DFT results

RbCeAuSe3 [Cmcm, orthorhombic] was studied in r2SCAN+rVV10, where its effective mass of holes in the a direction equals 0.53 mₑ and its c-axis hole effective mass equals 2.3 mₑ.

Within r2SCAN+rVV10, C4H12CoN2O6S2 [P21/c, monoclinic] is found to have an effective mass of holes in the a direction of 6.3 mₑ.

Within r2SCAN, Fr3NdSb2O6 [P-3m1, trigonal] is found to have an in-plane (ab) hole effective mass of 1.2 mₑ and a c-axis hole effective mass of 2.3 mₑ.

Within r2SCAN+rVV10, beta-BiI [C2/m] is found to have an effective hole mass along a direction 2° from the a axis of 0.52 mₑ, a b-axis hole mass mh,b of 0.55 mₑ and a valence-band hole effective mass at an angle of 2° to the reciprocal axis c* of 10 mₑ.

Na6PdP2 [R-3m, rhombohedral] was studied in r2SCAN, where its in-plane (ab) hole effective mass equals 1.3 mₑ and its c-axis hole effective mass equals 2.9 mₑ.

C20H14Br2 [P21/c, monoclinic] was studied in r2SCAN+rVV10, where its effective hole mass along a direction 4° from the a axis equals 1.3 mₑ, its valence-band hole effective mass at an angle of 4° to the reciprocal axis c* equals 7.1 mₑ and its b-axis hole mass mh,b equals 7.5 mₑ.

Within r2SCAN+rVV10, Rb5AuO2Te [P4/mmm, tetragonal] is found to have an in-plane (ab) hole effective mass of 2.2 mₑ and a c-axis hole effective mass of 8.9 mₑ.

Within r2SCAN+rVV10, Rb3Ho3US8 [R-3m] is found to have an in-plane (ab) hole effective mass of 10 mₑ.

Within r2SCAN+U+rVV10, Cs3PbMn2Cl9 [P-3m1, trigonal] is found to have an in-plane (ab) hole effective mass of 1.2 mₑ and a c-axis hole effective mass of 9.1 mₑ.

Within r2SCAN+U, Mn13Al4Sb2Si2O28 [C2/m, monoclinic] is found to have a hole effective mass at 10 degrees from the direction perpendicular to the bc plane of 19 mₑ and a hole effective mass at 10° from the c axis of 24 mₑ.

Within r2SCAN+rVV10, ZnIn3AsSe4 [P1, triclinic] is found to have an effective mass of holes in a direction inclined at 21° to [1−10] of 0.32 mₑ, an effective mass of holes in a direction inclined at 16° to [11−1] of 1.1 mₑ and an effective mass of holes in a direction inclined at 9° to [111] of 1.6 mₑ.

Within r2SCAN+rVV10, Cs2PbCd2Se4 [C2/m, monoclinic] is found to have a b-axis hole mass mh,b of 0.71 mₑ, a c-axis hole effective mass of 1.3 mₑ and a mh* normal to the bc plane of 5.2 mₑ.

Rb4Al2S5 [Pna21] was studied in r2SCAN+rVV10, where its effective mass of holes in the a direction equals 5.2 mₑ, its c-axis hole effective mass equals 8.9 mₑ and its b-axis hole mass mh,b equals 41 mₑ.

Cd5GeBr12 [C2/m, monoclinic] was studied in r2SCAN+rVV10, where its effective mass of holes in a direction inclined at 24° to [10−1] equals 2.6 mₑ, its b-axis hole mass mh,b equals 3.4 mₑ and its effective mass of holes in a direction inclined at 9° to [101] equals 5.8 mₑ.

Within r2SCAN+rVV10, Rb2CuAuBr2Cl4 [I4/mmm, tetragonal] is found to have an in-plane (ab) hole effective mass of 0.28 mₑ and a c-axis hole effective mass of 0.58 mₑ.

Ba4CoRe2O12 [R-3m, rhombohedral] was studied in r2SCAN+U, where its in-plane (ab) hole effective mass equals 2.5 mₑ.

R-Nb2O5 was studied in r2SCAN, where its c-axis hole effective mass equals 1.1 mₑ, its b-axis hole mass mh,b equals 4.3 mₑ and its effective mass of holes in the a direction equals 10 mₑ.

KAsSeO6 [P312] was studied in r2SCAN, where its in-plane (ab) hole effective mass equals 7.8 mₑ.

C15H7BBr4F2N2 [C2/c, monoclinic] was studied in r2SCAN+rVV10, where its valence-band hole effective mass at an angle of 11° to the reciprocal axis c* equals 9.0 mₑ, its effective hole mass along a direction 11° from the a axis equals 18 mₑ and its b-axis hole mass mh,b equals 46 mₑ.

Within r2SCAN, PbTaNbO6 [P-31c, trigonal] is found to have an in-plane (ab) hole effective mass of 0.74 mₑ and a c-axis hole effective mass of 0.61 mₑ.

BaSrPdO3 [Imm2, orthorhombic] was studied in r2SCAN, where its b-axis hole mass mh,b equals 1.1 mₑ and its effective mass of holes in the a direction equals 2.4 mₑ.